the Boltzmann equation for a metal (r2SCAN, scaled by Ziman's formula, with PBEsol's spin-orbit correction) run on cubic HfSb (P213, No. 198) finished: Ziman resistivity ρ_e-ph at T = 77 K = 4.20 micro-ohm cm